When MgZrSb (P4/nmm) is calculated with DFT (r2SCAN), the shortest Mg–Sb distance is 2.88 Å and the shortest Zr–Sb distance is 3.04 Å.

When trigonal barium platinum neptunium oxide BaPtNpO6 (#149) is calculated with DFT (r2SCAN), the shortest Pt–O distance is 2.02 Å, the shortest Np–O distance is 2.08 Å and the shortest Ba–O distance is 2.67 Å.

We ran DFT (r2SCAN) on rhombohedral intermetallic W2Mn3Fe (#166) and found that its shortest Mn–Fe distance is 2.38 Å and its shortest W–Mn distance is 2.79 Å.

We ran DFT (r2SCAN) on Ti2NiN (Cmcm) and found that its shortest Ti–N distance is 2.05 Å and its shortest Ni–Ni bond length is 2.44 Å.

When Hg3Tl2S2 (Cmmm) is calculated with r2SCAN+rVV10, the shortest Hg–S distance is 2.31 Å, the shortest Tl–S distance is 3.01 Å and the shortest Hg–Hg bond length is 3.13 Å.

We ran DFT (r2SCAN) on tetragonal intermetallic Mg4RhZn3 (#123) and found that its shortest Mg–Rh distance is 2.73 Å and its shortest Mg–Zn distance is 2.73 Å.

We ran r2SCAN+rVV10 on monoclinic cesium praseodymium samarium selenide Cs3PrSm2Se6 (#12) and found that its shortest Sm–Se distance is 2.94 Å, its shortest Pr–Se distance is 2.99 Å and its shortest Cs–Se distance is 3.56 Å.

When hexagonal intermetallic TbZnSn (#194) is calculated with DFT (r2SCAN), the shortest Zn–Sn distance is 2.68 Å, the shortest Tb–Zn distance is 2.95 Å and the shortest Tb–Sn distance is 3.17 Å.

When orthorhombic SrI2·H2O (#62) is calculated with DFT (r2SCAN), the shortest O–H distance is 0.97 Å, the shortest Sr–O distance is 2.68 Å and the shortest H–I distance is 2.92 Å.

When monoclinic lithium zinc neptunium oxide Li4ZnNpO6 (#5) is calculated with DFT (r2SCAN), the shortest Np–O distance is 2.03 Å, the shortest Li–O distance is 2.09 Å and the shortest Zn–O distance is 2.11 Å.

We ran DFT (r2SCAN) on tetragonal tantalum manganese aluminum boride Ta2Mn5AlB2 (#127) and found that its shortest Mn–B distance is 2.13 Å, its shortest Ta–B distance is 2.49 Å and its shortest Mn–Al distance is 2.54 Å.

When tetragonal intermetallic Zr2AgGa2 (#127) is calculated with DFT (r2SCAN), the shortest Ga–Ga bond length is 2.52 Å, the shortest Ag–Ga distance is 2.61 Å and the shortest Zr–Ga distance is 2.80 Å.

We ran r2SCAN+rVV10 on monoclinic potassium plutonium bromide KPuBr5 (#15) and found that its shortest Pu–Br distance is 2.69 Å and its shortest K–Br distance is 3.28 Å.

We ran r2SCAN+rVV10 on monoclinic Y6Bi3SbAs2 (#12) and found that its shortest Y–As distance is 2.93 Å, its shortest Y–Sb distance is 3.04 Å and its shortest Y–Bi distance is 3.07 Å.

We ran DFT (r2SCAN) on orthorhombic intermetallic TaMn12 (#42) and found that its shortest Mn–Mn bond length is 2.39 Å and its shortest Ta–Mn distance is 2.98 Å.

When Zr6AuIn (P4/mmm) is calculated with DFT (r2SCAN), the shortest Zr–Au distance is 3.10 Å, the shortest Zr–Zr bond length is 3.10 Å and the shortest Zr–In distance is 3.12 Å.